Calculated properties

At the r2SCAN+U level, NaCu2O2 (space group Pnma) shows a stabilisation energy of spiral magnetic order with respect to the lowest-energy collinear order of 1.4 meV per magnetic atom, a spin rotation per unit length along the spiral propagation direction of 368 ° per nm, a spin-spiral period of 10 Å and a deviation from collinearity of the nearest mutually rotated spins in the spin spiral of 65 deg.